Simulation summary

At the CHGNet 0.3.0 (machine-learned potential) level, cubic cobaltosic oxide (No. 227) shows a conventional cell volume (56 atoms) of 541.8 Å³.